Calculated properties

Q: What does r2SCAN with HSE06 band edges give for Al on the Zr site in ordered Hf₀.₇₅Zr₀.₂₅O₂ (I-42m) (optimal growth conditions for forming the defect)?
A: The E_form (EF at midgap) is 0.32 eV.